Calculated properties

With PBE, we obtain for In4GaP3As2 (P1) a unit-cell volume of 264.3 Å³ and a number of atoms in the cell of 10. With r²SCAN-L, we obtain for V3NbTa2 (R-3m, no. 166) a volume of the unit cell (hexagonal axes) of 286.5 Å³ and a number of atoms in the cell of 18. With r2SCAN, we obtain for In3AuBa4 (P4/mmm, no. 123) a cell volume of 295.7 Å³ and a number of formula units Z of 1. Calculations on TaRhHg2O6 (C2, no. 5) with r2SCAN yield a conventional cell volume of 280.4 Å³, a number of atoms in the cell of 20 and a volume per atom of 14.02 Å³.